{"formula": "RbBrF2", "sg": "P63/mmc", "case": "+0.75% shear strain between [0001] and [1-100]", "xc": "DFT-r2SCAN", "mean nearest-neighbour (NN) spacing [Å]": 2.190, "shortest Br–X distance (X in the first shell) [Å]": 1.977, "d_max from Br to its first coordination shell [Å]": 1.977}
{"formula": "Hf4AlC2As", "sg": "P-6m2", "case": "on the lattice of Hf4SnC2As", "xc": "DFT-r2SCAN", "mean nearest-neighbour (NN) spacing [Å]": 2.450, "average distance from the Al site to its 12 nearest neighbors [Å]": 3.202}
{"formula": "Nb2W2Mo", "sg": "Fmm2", "case": "(010)-oriented surface, 6.8 Å film", "xc": "DFT-r2SCAN", "mean nearest-neighbour (NN) spacing [Å]": 2.727, "film thickness measured between the outermost atomic centers [Å]": 4.624, "closest atom–atom distance [Å]": 2.684}
{"formula": "RhPt2Zn", "sg": "Cmmm", "case": "-4.5% biaxial strain in the (001) plane, other dimensions held", "xc": "DFT-r2SCAN", "mean nearest-neighbour (NN) spacing [Å]": 2.627, "shortest Zn–X distance (X in the first shell) [Å]": 2.627, "d_max from Zn to its first coordination shell [Å]": 2.742}